Computed values

We ran DFT (LDA) on Na2LaSbTe4 (space group P2/m, #10) and found that its conventional cell volume (Z = 1) is 251.6 Å³.
We ran DFT (r2SCAN) on Sr6CoRuSi (space group P-1, #2) and found that its conventional cell volume is 687.2 Å³ and its number of atoms in the cell is 18.
We ran DFT (LDA) on Pt2Co2SiGe3 (space group Pm, #6) and found that its conventional cell volume (8 atoms) is 111.8 Å³ and its volume per atom is 13.98 Å³.
We ran DFT (r2SCAN) on YScGeH (space group I4/mmm, #139) and found that its conventional cell volume is 280.5 Å³ and its number of atoms in the cell is 16.